Computed values

At the r2SCAN level, orthorhombic NiPd4Au2 [Cmmm, No. 65] shows a Ni 3d partial density of states at the Fermi level per eV per Ni atom of 0.93, a Pd 4d partial density of states at the Fermi level per eV per Pd atom of 0.58 and an Au 5d partial density of states at the Fermi level per eV per Au atom of 0.097.
According to r2SCAN, monoclinic Y2Co2SnGeC [Cm, No. 8] has an Y 4d partial density of states at the Fermi level per eV per Y atom of 0.51, a Co 3d partial density of states at the Fermi level per eV per Co atom of 0.68, a Sn 5s partial density of states at the Fermi level per eV per Sn atom of 0.017, a Sn 5p partial density of states at the Fermi level per eV per Sn atom of 0.26, a Ge 4s partial density of states at the Fermi level per eV per Ge atom of 0.021 and a Ge 4p partial density of states at the Fermi level per eV per Ge atom of 0.22.
According to r2SCAN, NdIr2Si2 [I4/mmm] has a Nd 5d partial density of states at the Fermi level per eV per Nd atom of 0.66, an Ir 5d partial density of states at the Fermi level per eV per Ir atom of 0.32 and a Si 3p partial density of states at the Fermi level per eV per Si atom of 0.21.
According to r2SCAN, DyPdSn [Pnma] has a Dy 5d partial density of states at the Fermi level per eV per Dy atom of 0.56, a Pd 4d partial density of states at the Fermi level per eV per Pd atom of 0.21, a Sn 5s partial density of states at the Fermi level per eV per Sn atom of 0.022 and a Sn 5p partial density of states at the Fermi level per eV per Sn atom of 0.43.
At the r2SCAN level, monoclinic YPtAl [P2_1/m, No. 11] shows an Y 4d partial density of states at the Fermi level per eV per Y atom of 0.76, a Pt 5d partial density of states at the Fermi level per eV per Pt atom of 0.17 and an Al 3p partial density of states at the Fermi level per eV per Al atom of 0.45.
At the r2SCAN level, hexagonal CaCu2Sn [P6_3/mmc, No. 194] shows a Ca 3d partial density of states at the Fermi level per eV per Ca atom of 0.39, a Cu 3d partial density of states at the Fermi level per eV per Cu atom of 0.084, a Sn 5s partial density of states at the Fermi level per eV per Sn atom of 0.025 and a Sn 5p partial density of states at the Fermi level per eV per Sn atom of 0.42.
According to r2SCAN, rhombohedral TaNi4Ga3 [R-3m, No. 166] has a Ta 5d partial density of states at the Fermi level per eV per Ta atom of 0.98, a Ni 3d partial density of states at the Fermi level per eV per Ni atom of 0.53, a Ga 4s partial density of states at the Fermi level per eV per Ga atom of 0.037 and a Ga 4p partial density of states at the Fermi level per eV per Ga atom of 0.26.
According to r2SCAN, Sc4GaTeSe2 [P2/m] has a Sc 3d partial density of states at the Fermi level per eV per Sc atom of 0.67, a Ga 4s partial density of states at the Fermi level per eV per Ga atom of 0.003, a Ga 4p partial density of states at the Fermi level per eV per Ga atom of 0.35, a Te 5s partial density of states at the Fermi level per eV per Te atom of 0.003, a Te 5p partial density of states at the Fermi level per eV per Te atom of 0.066 and a Se 4p partial density of states at the Fermi level per eV per Se atom of 0.057.
According to r2SCAN, orthorhombic Mn3CoP2 [Pmc2_1, No. 26] has a Mn 3d partial density of states at the Fermi level per eV per Mn atom of 0.11, a Co 3d partial density of states at the Fermi level per eV per Co atom of 0.12 and a P 3p partial density of states at the Fermi level per eV per P atom of 0.033.
At the r2SCAN level, CaPd2Al3 [Cmcm] shows a Ca 3d partial density of states at the Fermi level per eV per Ca atom of 0.39, a Pd 4d partial density of states at the Fermi level per eV per Pd atom of 0.20 and an Al 3p partial density of states at the Fermi level per eV per Al atom of 0.40.
At the r2SCAN level, rhombohedral Sc2Ti3Zn2 [R3m, No. 160] shows a Sc 3d partial density of states at the Fermi level per eV per Sc atom of 0.71, a Ti 3d partial density of states at the Fermi level per eV per Ti atom of 0.78 and a Zn 3d partial density of states at the Fermi level per eV per Zn atom of 0.016.
According to r2SCAN, cubic AgAuCd2 [Fm-3m, No. 225] has an Ag 4d partial density of states at the Fermi level per eV per Ag atom of 0.025, an Au 5d partial density of states at the Fermi level per eV per Au atom of 0.046 and a Cd 4d partial density of states at the Fermi level per eV per Cd atom of 0.005.
At the r2SCAN level, hexagonal SrRh2Zn3 [P6/mmm, No. 191] shows a Sr 4d partial density of states at the Fermi level per eV per Sr atom of 0.15, a Rh 4d partial density of states at the Fermi level per eV per Rh atom of 0.34 and a Zn 3d partial density of states at the Fermi level per eV per Zn atom of 0.007.
At the r2SCAN level, RhIr2Al8 [Immm] shows a Rh 4d partial density of states at the Fermi level per eV per Rh atom of 0.23, an Ir 5d partial density of states at the Fermi level per eV per Ir atom of 0.21 and an Al 3p partial density of states at the Fermi level per eV per Al atom of 0.16.
According to r2SCAN, monoclinic Cu3Ag [C2/m, No. 12] has a Cu 3d partial density of states at the Fermi level per eV per Cu atom of 0.099 and an Ag 4d partial density of states at the Fermi level per eV per Ag atom of 0.050.
At the r²SCAN+rVV10 level, Y2S [P4/nmm] shows an Y 4d partial density of states at the Fermi level per eV per Y atom of 0.43 and a S 3p partial density of states at the Fermi level per eV per S atom of 0.041.
At the r2SCAN level, tetragonal Cu15Al4Ge [P4/mmm, No. 123] shows a Cu 3d partial density of states at the Fermi level per eV per Cu atom of 0.084, an Al 3p partial density of states at the Fermi level per eV per Al atom of 0.48, a Ge 4s partial density of states at the Fermi level per eV per Ge atom of 0.062 and a Ge 4p partial density of states at the Fermi level per eV per Ge atom of 0.47.
At the r²SCAN+U level, trigonal CoPtRuO6 [P-31c, No. 163] shows a Co 3d partial density of states at the Fermi level per eV per Co atom of 0.31, a Pt 5d partial density of states at the Fermi level per eV per Pt atom of 0.76, a Ru 4d partial density of states at the Fermi level per eV per Ru atom of 0.57 and an O 2p partial density of states at the Fermi level per eV per O atom of 0.44.
According to r2SCAN, tetragonal NiPdPtAl [I-4m2, No. 119] has a Ni 3d partial density of states at the Fermi level per eV per Ni atom of 1.13, a Pd 4d partial density of states at the Fermi level per eV per Pd atom of 0.25, a Pt 5d partial density of states at the Fermi level per eV per Pt atom of 0.31 and an Al 3p partial density of states at the Fermi level per eV per Al atom of 0.25.
According to r²SCAN+rVV10, orthorhombic Ca2GaBiSb [Pmmn, No. 59] has a Ca 3d partial density of states at the Fermi level per eV per Ca atom of 0.25, a Ga 4s partial density of states at the Fermi level per eV per Ga atom of 0.068, a Ga 4p partial density of states at the Fermi level per eV per Ga atom of 0.41, a Bi 6s partial density of states at the Fermi level per eV per Bi atom of 0.007, a Bi 6p partial density of states at the Fermi level per eV per Bi atom of 0.20 and a Sb 5s partial density of states at the Fermi level per eV per Sb atom of 0.015.
According to r2SCAN, tetragonal Pt5InSb [P4/mmm, No. 123] has a Pt 5d partial density of states at the Fermi level per eV per Pt atom of 0.17, an In 5s partial density of states at the Fermi level per eV per In atom of 0.044, an In 5p partial density of states at the Fermi level per eV per In atom of 0.14, a Sb 5s partial density of states at the Fermi level per eV per Sb atom of 0.011 and a Sb 5p partial density of states at the Fermi level per eV per Sb atom of 0.13.
At the r2SCAN level, monoclinic Ca3Ni2Ga4 [C2/m, No. 12] shows a Ca 3d partial density of states at the Fermi level per eV per Ca atom of 0.40, a Ni 3d partial density of states at the Fermi level per eV per Ni atom of 0.64, a Ga 4s partial density of states at the Fermi level per eV per Ga atom of 0.039 and a Ga 4p partial density of states at the Fermi level per eV per Ga atom of 0.49.
According to r2SCAN, orthorhombic VWMo [Amm2, No. 38] has a V 3d partial density of states at the Fermi level per eV per V atom of 0.46, a W 5d partial density of states at the Fermi level per eV per W atom of 0.24 and a Mo 4d partial density of states at the Fermi level per eV per Mo atom of 0.25.
At the r2SCAN level, Mg4RhPt2Au [R-3m] shows a Rh 4d partial density of states at the Fermi level per eV per Rh atom of 0.94, a Pt 5d partial density of states at the Fermi level per eV per Pt atom of 0.35 and an Au 5d partial density of states at the Fermi level per eV per Au atom of 0.14.
At the r2SCAN level, ZrAu2Zn [Fm-3m] shows a Zr 4d partial density of states at the Fermi level per eV per Zr atom of 0.90, an Au 5d partial density of states at the Fermi level per eV per Au atom of 0.093 and a Zn 3d partial density of states at the Fermi level per eV per Zn atom of 0.005.
According to r2SCAN, orthorhombic Mn2NiGe2 [Pmc2_1, No. 26] has a Mn 3d partial density of states at the Fermi level per eV per Mn atom of 0.62, a Ni 3d partial density of states at the Fermi level per eV per Ni atom of 0.64, a Ge 4s partial density of states at the Fermi level per eV per Ge atom of 0.030 and a Ge 4p partial density of states at the Fermi level per eV per Ge atom of 0.24.
According to r2SCAN, Ba4InNb3O12 [Im-3m] has a Ba 5d partial density of states at the Fermi level per eV per Ba atom of 0.039, an In 5s partial density of states at the Fermi level per eV per In atom of 0.002, an In 5p partial density of states at the Fermi level per eV per In atom of 0.010, a Nb 4d partial density of states at the Fermi level per eV per Nb atom of 1.30 and an O 2p partial density of states at the Fermi level per eV per O atom of 0.088.
At the r2SCAN level, ScMn3Rh4 [Im-3m] shows a Sc 3d partial density of states at the Fermi level per eV per Sc atom of 0.20, a Mn 3d partial density of states at the Fermi level per eV per Mn atom of 0.54 and a Rh 4d partial density of states at the Fermi level per eV per Rh atom of 0.62.
At the r2SCAN level, ScZrTi [P-3m1] shows a Sc 3d partial density of states at the Fermi level per eV per Sc atom of 0.66, a Zr 4d partial density of states at the Fermi level per eV per Zr atom of 0.79 and a Ti 3d partial density of states at the Fermi level per eV per Ti atom of 0.79.
According to r2SCAN, tetragonal CeNiRhSi2 [P4/nmm, No. 129] has a Ce 5d partial density of states at the Fermi level per eV per Ce atom of 0.43, a Ce 4f partial density of states at the Fermi level per eV per Ce atom of 1.23, a Ni 3d partial density of states at the Fermi level per eV per Ni atom of 0.26, a Rh 4d partial density of states at the Fermi level per eV per Rh atom of 0.18 and a Si 3p partial density of states at the Fermi level per eV per Si atom of 0.18.